Computed values

monoclinic Tb2RuGe2 in C2/m, monoclinic was studied in DFT (r2SCAN), where its E_hull equals 10 meV per atom, its N(E_F) equals 0.55 per eV per atom, its unenhanced Sommerfeld coefficient γ equals 6.50 mJ/(mol K²) and its density equals 9.04 g cm⁻³.

Within r2SCAN+rVV10, amorphous 62.5ZnO·33.3SnO2·4.2Al2O3 (remark: a learned potential made the glass) is found to have a phonon entropy at 300 K of 2.56 k_B per atom and a phonon zero-point energy of 64.6 meV per atom.

Within DFT (r2SCAN), rhombohedral Ta12V in R-3m, rhombohedral is found to have an E_hull of 101 meV per atom, a crystal binding energy relative to isolated atoms of 7.63 eV/atom, a N(E_F) of 0.75 per eV per atom, an unenhanced Sommerfeld coefficient γ of 23.0 mJ/(mol K²), a density of 15.63 g cm⁻³ and a DFT+SOC formation energy of 0.072 eV/atom.

Within DFT (r2SCAN), orthorhombic Li3RhH4 in Cmcm, orthorhombic is found to have a C_V,m at 50 K of 16.0 J/(mol K), a C_V,m at 100 K of 43.2 J/(mol K), a C_V,m at 200 K of 85.6 J/(mol K), a C_V,m at 298 K of 112.0 J/(mol K), a C_V,m at 600 K of 155.2 J/(mol K) and a C_V,m at 1000 K of 178.4 J/(mol K).

Within r2SCAN, harmonic, at constant volume, hexagonal ruthenium trioxide (RuO3) in P6322, hexagonal is found to have a constant-volume heat capacity at 298 K (r2SCAN, harmonic approximation) of 71.6 J/(mol K).

Ga5P3Se3 in Pmm2 was studied in DFT (r2SCAN), where its phonon entropy S_ph(50 K) equals 35 J/(mol K), its phonon entropy S_ph(100 K) equals 109 J/(mol K), its phonon entropy S_ph(200 K) equals 239 J/(mol K), its phonon entropy S_ph(298 K) equals 333 J/(mol K), its phonon entropy S_ph(600 K) equals 515 J/(mol K) and its phonon entropy S_ph(1000 K) equals 652 J/(mol K).

Within DFT (r2SCAN), orthorhombic SrCa4Mg in Pmma, orthorhombic is found to have an E_hull of 45 meV per atom, a crystal binding energy relative to isolated atoms of 1.96 eV/atom, a N(E_F) of 0.98 per eV per atom, an unenhanced Sommerfeld coefficient γ of 13.92 mJ/(mol K²) and a density of 1.78 g cm⁻³.

Within r2SCAN, quasi-harmonic to first order, at constant pressure, with the electrons' part, if any, Ca2PbZrO6 in P-1 is found to have a constant-pressure heat capacity C_p at 300 K computed with the r2SCAN functional of 204 J/(mol K).

cubic perovskite RbVF3 was studied in r2SCAN+U, where its phonon entropy S_ph(50 K) equals 11.5 J/(mol K), its phonon entropy S_ph(100 K) equals 43.0 J/(mol K), its phonon entropy S_ph(200 K) equals 99.5 J/(mol K), its phonon entropy S_ph(298 K) equals 141.5 J/(mol K), its phonon entropy S_ph(600 K) equals 223.0 J/(mol K) and its phonon entropy S_ph(1000 K) equals 285.5 J/(mol K).

tetragonal Y4Pd15Sn in P4/mmm, tetragonal was studied in DFT (r2SCAN), where its E_hull equals 2 meV per atom, its crystal binding energy relative to isolated atoms equals 4.87 eV/atom, its N(E_F) equals 0.26 per eV per atom, its unenhanced Sommerfeld coefficient γ equals 12.4 mJ/(mol K²), its density equals 10.15 g cm⁻³ and its DFT+SOC formation energy equals -0.799 eV/atom.

BaSe2O5 in P21/c was studied in DFT (r2SCAN), where its C_V,m at 50 K equals 48.0 J/(mol K), its C_V,m at 100 K equals 89.6 J/(mol K), its C_V,m at 200 K equals 133.6 J/(mol K), its C_V,m at 298 K equals 157.6 J/(mol K), its C_V,m at 600 K equals 184.8 J/(mol K) and its C_V,m at 1000 K equals 193.6 J/(mol K).

Cr2Rh3 in I4/mmm was studied in DFT (r2SCAN), where its crystal binding energy relative to isolated atoms equals 4.79 eV/atom, its N(E_F) equals 1.01 per eV per atom, its unenhanced Sommerfeld coefficient γ equals 11.95 mJ/(mol K²) and its density equals 10.13 g cm⁻³.

cubic La6Mg23Sb in Fm-3m, cubic was studied in DFT (r2SCAN), where its E_hull equals 0.0 meV per atom, its crystal binding energy relative to isolated atoms equals 2.41 eV/atom, its N(E_F) equals 0.63 per eV per atom, its unenhanced Sommerfeld coefficient γ equals 44.7 mJ/(mol K²), its density equals 3.16 g cm⁻³ and its DFT+SOC formation energy equals -0.225 eV/atom.

monoclinic BaIn2O4 in P21/m, monoclinic was studied in DFT (r2SCAN), where its C_V,m at 50 K equals 29.4 J/(mol K), its C_V,m at 100 K equals 70.0 J/(mol K), its C_V,m at 200 K equals 122.5 J/(mol K), its C_V,m at 298 K equals 145.6 J/(mol K), its C_V,m at 600 K equals 166.6 J/(mol K) and its C_V,m at 1000 K equals 171.5 J/(mol K).

NiTi austenite was studied in PBEsol+DMFT, where its electronic heat capacity coefficient equals 7.896 mJ/(mol K²).

amorphous Ge39P5Te56 was studied in r2SCAN+rVV10 (remark: a learned potential made the glass), where its phonon entropy at 300 K equals 5.42 k_B per atom and its phonon zero-point energy equals 22.2 meV per atom.